formula  symmetry  case  experiment  theory  remark  electron effective mass [electron masses]
ordered Mg0.2Zn0.8O  I4/m  -  -  r²SCAN, without spin-orbit coupling, over all directions  -  0.26
zinc-blende InP  F-43m  -  electron mass = 0.077 m_e (conductivity)  TASK  -  0.11
cubic BiK3  Fm-3m  -  -  r²SCAN+rVV10  -  0.12
Ag2AlO4Sc  P2/m  1/1 superlattice  -  mBJ  -  0.60
CrI2O10Th  P212121  -  -  r2SCAN  -  13.00
K2In2As2O  C2/m  -  -  r2SCAN  -  0.16
KMoRbSe4  P21/m  -  -  r²SCAN+rVV10  -  1.80
Sb2O2Se  I4/mmm  -  -  BEEF-vdW  doubtful: the gap is so narrow that the bands may be inverted  0.18
InNaSTe  Cc  -  -  WC  -  0.22
CrO6SrTe  P312  -  -  r2SCAN  -  34.00
Be(NO3)2·4H2O  I-42d  -  -  r²SCAN+rVV10  -  12.00
Cl4InK2Tl  P2/m  -  -  r²SCAN+rVV10  -  0.48
Cs3KNa2Bi2  P3m1  -  -  r²SCAN+rVV10  -  0.14
FeIn2O6Sn  P1  -  -  r²SCAN+U  -  0.24
PtS2  R-3m  sheet, 1 layer  -  r²SCAN+D3(BJ)  -  0.39
NH4CdCl3-type HfSe3Sr  -  -  -  r²SCAN+rVV10  -  0.42